DFT results

Cu₂Mn(AsO₄)₂ in P1̄, triclinic | r2SCAN+U and HSE06 | wavenumber of the most intense infrared band 771 1/cm | integrated intensity of the strongest infrared absorption band 1536 km/mol | total infrared absorption intensity 7549 km/mol | frequency of the highest polar LO mode 912 1/cm
Cr₄AgZnTe₅Se₃ in Cm, monoclinic | PBEsol | volume 23 Å3/atom
magnesium indium selenide (MgIn₂Se₄) in I4̄, tetragonal | HSE06+D3 | computed lowest direct band-gap energy E_dir 2.359 eV | energy relative to the R3̄m phase -1.62 meV per atom
Ba2Au in Pbca | r2SCAN | 5p orbital population per Ba atom (occupied states) 6.0 | occupied Ba 5p band center relative to the Fermi level -14.59 eV | 5d orbital population per Au atom (occupied states) 9.8 | occupied Au 5d band center relative to the Fermi level -4.74 eV